DFT results

When Au1 Pd1 Pt2 Sr8 (P-1) is calculated with MACE-MPA-0 (machine-learned potential), the transverse elastic wave velocity in the polycrystal is 1.276 km/s and the θ_D^el is 123.0 K.